First-principles data

| formula | symmetry | method | remark | Pugh ratio (K/G) | speed of sound (longitudinal) [km s⁻¹] | transverse sound velocity [km s⁻¹] | average speed of sound [km s⁻¹] | Debye temperature (Θ_D) [K] | minimum lattice thermal conductivity [W/(m·K)] |
|---|---|---|---|---|---|---|---|---|---|
| FePd12Cu3 | P4/mmm, No. 123 | r2SCAN | metallic, and in good metals electrons carry most of the heat | 3.23 | 4.77 | 2.23 | 2.51 | 309 | 0.88 |